First-principles data

r²SCAN+D3(BJ) predicts that TiPt2Se5Te [Cm, no. 8] (under 3 GPa pressure) has a V/N of 21.6 A^3/atom.